Formula  Space group  Functional  Result
YPd₂In₃  #191  r2SCAN+D3(BJ)  volume of the conventional unit cell (Z = 1) 125.1 Å³
SrSi2  P4332  PBE  volume of the conventional unit cell 283.1 Å³; number of atoms in the cell 12
GeS  #160  LDA  unit cell volume (hexagonal axes, 6 atoms) 113.4 Å³; volume per atom 18.90 Å³
Fr2PuBr6  Fm-3m  r2SCAN+rVV10  unit cell volume 1346 Å³; number of formula units Z 4
MoO₃  #63  r2SCAN+rVV10  unit cell volume (16 atoms) 196.4 Å³; volume per atom 12.27 Å³
Sr₃BeN₂O  #123  HSE06  unit cell volume 119.7 Å³; number of formula units Z 1
MgSi₈N₁₀  #12  r2SCAN  unit cell volume (38 atoms) 519.8 Å³
TiTa₇Fe₄Ir₆Sn₈  #25  r2SCAN  volume of the conventional unit cell 474.5 Å³; number of atoms in the cell 26; volume per atom 18.25 Å³
delafossite AgInO₂  -  MACE-MPA-0 (machine-learned potential)  unit cell volume (hexagonal axes, Z = 3) 186.9 Å³
Pb₂SeS  #38  r2SCAN+rVV10  volume of the unit cell (8 atoms) 217.0 Å³; volume per atom 27.12 Å³
BaSb₃  #12  r2SCAN+rVV10  unit cell volume (16 atoms) 559.0 Å³
Zr₅NbC₅  #12  r2SCAN  unit cell volume (22 atoms) 304.2 Å³
Tl₂SnTe₂  #8  LDA  unit-cell volume (Z = 6) 910.8 Å³
AlIn₃Ga₂As₆  #1  PBE  unit cell volume 321.3 Å³; number of formula units Z 1
CsCo₂O₄  #139  r2SCAN+U  volume of the conventional unit cell (Z = 2) 222.9 Å³
Nb₄PTe₄  #55  r2SCAN  unit cell volume 1002 Å³; number of atoms in the cell 36